{"compound": "Mn2FeRuO6", "space_group": "R3", "system": "start: r²SCAN", "method": "G0W0 from r²SCAN", "spin splitting of the conduction band edge (r2SCAN+G0W0) [eV]": 2.01, "energy separation between the spin-up and spin-down valence band maxima in single-shot GW starting from r2SCAN [eV]": 0.84}